{"formula": "orthorhombic Ag2O7SrTa2", "sg": "No. 71", "xc": "r2SCAN", "cell volume V (Z = 2) [Å³]": 332.9, "volume per atom [Å³]": 13.87}
{"formula": "tetragonal BaS3", "sg": "No. 100", "xc": "HSEsol", "cell volume V [Å³]": 192.9, "number of atoms in the cell": 8, "volume per atom [Å³]": 24.11}
{"formula": "monoclinic KS2Sn", "sg": "No. 12", "xc": "r2SCAN", "cell volume V (24 atoms) [Å³]": 615.6}
{"formula": "rhombohedral Ir2Sc4Zn", "sg": "No. 166", "xc": "PBEsol", "cell volume V (hexagonal axes) [Å³]": 388.7, "number of atoms in the cell": 21}